First-principles data

Within r²SCAN, Ba8 Ca1 Mg2 [Immm, orthorhombic] is found to have an energy above hull of 65 meV/atom, a cohesive energy of 1.95 eV/atom and a density of 3.34 g/cm³.
As measured, SiO2 (C2221) has a density of 2.26 g/cm³ (α-tridymite). As measured, SiO2 (phase not stated) has a cohesive energy of 424 kcal/mol. SiO2 [C2221] was studied in r²SCAN, where its energy above hull equals 9 meV/atom, its cohesive energy equals 6.46 eV/atom and its density equals 2.23 g/cm³.
Cu1 Li2 O4 Si1 [I-42m, tetragonal] was studied in r²SCAN, where its energy above hull equals 52 meV/atom, its cohesive energy equals 5.08 eV/atom and its density equals 3.53 g/cm³.
Within r2SCAN+rVV10, Bi1 Cu1 P2 Se6 [R-3, rhombohedral] is found to have an energy above hull of 5 meV/atom, a cohesive energy of 3.22 eV/atom, a density of 5.33 g/cm³ and a formation energy with spin-orbit coupling of -0.196 eV/atom.
cubic perovskite rubidium lead fluoride [Pm-3m, cubic] was studied in r²SCAN, where its energy above hull equals 68 meV/atom, its cohesive energy equals 3.88 eV/atom, its density equals 5.26 g/cm³ and its formation energy with spin-orbit coupling equals -2.567 eV/atom.
Within r2SCAN+U, Co1 Gd1 K1 O3 [Cmcm, orthorhombic] is found to have an energy above hull of 111 meV/atom and a density of 5.04 g/cm³.
Within r²SCAN, barite-type barium tetrafluoroberyllate is found to have an energy above hull of 0.0 meV/atom, a cohesive energy of 5.50 eV/atom and a density of 4.49 g/cm³.
Br8 In2 Pb1 Th1 [P2/m, monoclinic] was studied in r2SCAN+rVV10, where its energy above hull equals 83 meV/atom, its cohesive energy equals 3.47 eV/atom, its density equals 4.75 g/cm³ and its formation energy with spin-orbit coupling equals -1.228 eV/atom.
Within r²SCAN, Ba2 La2 Mg2 O12 Ti1 W1 [P-3m1, trigonal] is found to have an energy above hull of 45 meV/atom, a cohesive energy of 6.35 eV/atom, a density of 6.73 g/cm³ and a formation energy with spin-orbit coupling of -3.241 eV/atom.
Li3SmS3 [R-3] was studied in r²SCAN (remark: 4f levels left out), where its energy above hull equals 13 meV/atom and its density equals 3.16 g/cm³.
Ba3Sr2Si2N6 [C2/c] was studied in r²SCAN, where its energy above hull equals 0.0 meV/atom, its cohesive energy equals 4.83 eV/atom and its density equals 5.11 g/cm³.
Li2(OH)At [Pnma] was studied in r²SCAN, where its energy above hull equals 0.0 meV/atom, its density equals 3.96 g/cm³ and its formation energy with spin-orbit coupling equals -1.431 eV/atom.
Measurements on LiBaF3 (Pm-3m) find a density of 5.237 g/cm³ (single crystal, 293 K, X-ray density). Within r²SCAN, inverse perovskite lithium barium fluoride is found to have an energy above hull of 0.0 meV/atom, a cohesive energy of 5.05 eV/atom and a density of 5.29 g/cm³.
When CdGeO3 (diopside type, C2/c) is measured, the density is 5.7 g/cm³ (direct density measurement). cadmium metagermanate perovskite [Pnma, orthorhombic] was studied in r²SCAN, where its energy above hull equals 82 meV/atom, its cohesive energy equals 4.26 eV/atom and its density equals 7.54 g/cm³.
Within r2SCAN+rVV10, C16H30N2NiO10 [P-1] is found to have an energy above hull of 196 meV/atom, a cohesive energy of 4.43 eV/atom and a density of 1.65 g/cm³.
B1 Fr1 S2 [R-3c, rhombohedral] was studied in r2SCAN+rVV10, where its energy above hull equals 0.0 meV/atom, its density equals 3.97 g/cm³ and its formation energy with spin-orbit coupling equals -0.999 eV/atom.